Calculated properties

Compound & Space group & Method & Result \\
\hline
Ru$_{2}$MoV$_{5}$ & No. 139 & DFT (r2SCAN) & 11 component of the elastic stiffness tensor in Voigt notation 458 GPa; 12 component of the elastic stiffness tensor in Voigt notation 146 GPa; 13 component of the elastic stiffness tensor in Voigt notation 146 GPa; 33 component of the elastic stiffness tensor in Voigt notation 455 GPa; 44 component of the elastic stiffness tensor in Voigt notation 85.2 GPa; 66 component of the elastic stiffness tensor in Voigt notation 83.4 GPa \\
BiSnSe3 & P21/m & r²SCAN+rVV10 & shear modulus 13.9 GPa; Young's modulus 37.0 GPa; ν 0.33; D$_{calc}$ 6.56 g/cm^3; K 35.1 GPa; Ranganathan–Ostoja-Starzewski anisotropy index 1.1 \\